First-principles data

r2SCAN gives Sr2Ir3In5 (space group Cmc21) an energy above hull of 60 meV/atom, a cohesive energy of 4.10 eV/atom, a states at Fermi level of 0.47 per eV per atom, an unenhanced Sommerfeld coefficient of 11.1 mJ/(mol K²), a density of 9.74 g/cm³ and a formation energy with spin-orbit coupling of -0.390 eV/atom.
PET-OMAD-S (machine-learned potential) gives BiMg2SbSr (space group P3m1, #156) an entropy at 298.15 K of 202.10 J/(mol K).
PBEsol+DMFT gives Ge2MoSi2Ta (space group Amm2, #38) an electronic heat capacity coefficient γ of 4.116 mJ/(mol K²).
r2SCAN gives H4KLiN2O6S2 (space group P21, #4) an isochoric heat capacity (50 K) of 58 J/(mol K), an isochoric heat capacity (100 K) of 106 J/(mol K), an isochoric heat capacity (200 K) of 170 J/(mol K), an isochoric heat capacity (298 K) of 218 J/(mol K), an isochoric heat capacity (600 K) of 301 J/(mol K) and an isochoric heat capacity (1000 K) of 342 J/(mol K).
r2SCAN gives Pd9Ta2Te (space group P4/mmm, #123) an energy above hull of 47 meV/atom, a cohesive energy of 4.98 eV/atom, a states at Fermi level of 0.20 per eV per atom, an unenhanced Sommerfeld coefficient of 5.8 mJ/(mol K²), a density of 12.56 g/cm³ and a formation energy with spin-orbit coupling of -0.384 eV/atom.
r2SCAN gives Ag2BeS4Si (space group I-4, #82) an isochoric heat capacity (50 K) of 51.2 J/(mol K), an isochoric heat capacity (100 K) of 93.6 J/(mol K), an isochoric heat capacity (200 K) of 145.6 J/(mol K), an isochoric heat capacity (298 K) of 169.6 J/(mol K), an isochoric heat capacity (600 K) of 191.2 J/(mol K) and an isochoric heat capacity (1000 K) of 196.0 J/(mol K).
r2SCAN gives MnNa6S4 (space group P63mc, #186) a vibrational entropy (50 K) of 33 J/(mol K), a vibrational entropy (100 K) of 117 J/(mol K), a vibrational entropy (200 K) of 261 J/(mol K), a vibrational entropy (298 K) of 360 J/(mol K), a vibrational entropy (600 K) of 546 J/(mol K) and a vibrational entropy (1000 K) of 684 J/(mol K).
a learned potential, harmonic, on a structure that the potential relaxed and DFT didn't predicts that Y2CuGe3 (space group P6/mmm) has a ratio of the lowest phonon gap's upper edge to its lower (1 if there is no gap) by a learned potential of 1, a zero-point energy by a learned potential of 29.3 meV per atom and a vibrational entropy at 298 K by a learned potential of 211.8 J/(mol K).
r2SCAN predicts that CaO3Sr2 (space group P-3m1, #164) has an entropy at 298.15 K of 148.32 J/(mol K).
r2SCAN gives wurtzite AsB (space group P63mc, #186) a vibrational entropy (50 K) of 1.0 J/(mol K), a vibrational entropy (100 K) of 6.0 J/(mol K), a vibrational entropy (200 K) of 19.0 J/(mol K), a vibrational entropy (298 K) of 30.8 J/(mol K), a vibrational entropy (600 K) of 58.8 J/(mol K) and a vibrational entropy (1000 K) of 82.6 J/(mol K). In experiments on AsB (F-43m), the standard entropy is 31.5 J/(mol K) (298 K).
r2SCAN predicts that CeIrGe (space group Pnma) has an energy above hull of 0.0 meV/atom, a cohesive energy of 5.93 eV/atom, a states at Fermi level of 1.29 per eV per atom, an unenhanced Sommerfeld coefficient of 9.15 mJ/(mol K²), a density of 11.39 g/cm³ and a formation energy with spin-orbit coupling of -0.934 eV/atom.
r²SCAN+rVV10 gives ordered SnTe0.75S0.25 (space group R-3m, #166) an energy above hull of 38 meV/atom, a cohesive energy of 3.36 eV/atom, a states at Fermi level of 0.005 per eV per atom, an unenhanced Sommerfeld coefficient of 0.022 mJ/(mol K²), a density of 6.24 g/cm³ and a formation energy with spin-orbit coupling of -0.293 eV/atom.
r²SCAN+rVV10 predicts that glassy Zr0.32Si0.17Te0.51O2 (remark: a learned potential made the glass) has a vibrational entropy at 300 K of 2.50 k_B per atom and a zero-point energy of 70.8 meV/atom.
PBEsol+DMFT predicts that Mo4Se10Zr (space group P-3m1, #164) has an electronic heat capacity coefficient γ of 14.78 mJ/(mol K²).
r2SCAN gives Pt5Sc (space group P-62m, #189) an energy above hull of 95 meV/atom, a cohesive energy of 6.07 eV/atom, a states at Fermi level of 0.89 per eV per atom, an unenhanced Sommerfeld coefficient of 12.54 mJ/(mol K²), a density of 17.87 g/cm³ and a formation energy with spin-orbit coupling of -0.639 eV/atom.
r2SCAN predicts that CaLa3Zn2 (space group P4/mmm, #123) has an energy above hull of 21 meV/atom, a cohesive energy of 3.02 eV/atom, a states at Fermi level of 0.66 per eV per atom, an unenhanced Sommerfeld coefficient of 9.30 mJ/(mol K²) and a density of 5.19 g/cm³.